First-principles data

Formula & Symmetry & Method & Remark & Result \\
\hline
Sr2AuGa3Al4 & P-4m2 & r2SCAN & metallic, and in good metals electrons carry most of the heat & Pugh ratio (K/G) 1.84; speed of longitudinal sound waves 4.55 km s⁻¹; transverse acoustic velocity 2.55 km s⁻¹; Debye sound velocity v$_{D}$ 2.84 km s⁻¹; Debye temp. 306 K; minimum phonon thermal conductivity 0.70 W/(m·K) \\
Ni$_{2}$ZrSc$_{2}$ & P4/mbm & r2SCAN & - & unscreened Drude ħω_p 3.00 eV; localised surface plasmon Q factor (−ε$_{1}$/ε$_{2}$) for 633 nm light 0.03; solar absorptance at zero transmittance 43 %; light transmittance τ$_{v}$ of a 10 nm layer 23 %; spectral width of the indefinite-permittivity range 0.00 eV \\
BSeCl & C2/m & r²SCAN+rVV10 & - & B 2p orbital occupancy per atom 2.2; Se 4p orbital occupancy per atom 4.2; occupied Se 4p band center relative to the valence band maximum -2.20 eV; Cl 3p orbital occupancy per atom 5.2; occupied Cl 3p band center relative to the valence band maximum -3.41 eV \\
ZnGa2Te4 & I-42m & r²SCAN+rVV10 & - & energy separation ΔE to the next valence band 0.00 eV \\